According to linear response in r2SCAN, CaAg₂Si₂ in I4/mmm has an electron-phonon coupling λ in r2SCAN, with any correction for spin-orbit coupling of 0.25.